Compound  Symmetry  System  Functional  Remark  Result
Ni₂Mg₅Y  Immm  -  DFT (r2SCAN)  -  number of electrons in occupied 4d states per Y atom 2.3; occupied Y 4d band centre relative to EF -1.71 eV; number of electrons in occupied 3d states per Ni atom 9.1; occupied Ni 3d band centre relative to EF -1.59 eV
Sc6Ru5Zn  Immm  -  DFT (r2SCAN)  -  g(EF) 0.49 per eV per atom
Bi₂ZrSc  Pnnm  -  RPBE  -  E_ads(N) from RPBE -0.88 eV
alpha-quartz SiO₂  -  complex of a substitutional Mg impurity at the Si site and a substitutional B impurity at the Si site  PBE0  B_Si–Mg_Si(-3) may not be converged  E_bind for B_Si′ + Mg_Si′′ → (B_Si–Mg_Si)′′′ (positive = bound) -1.86 eV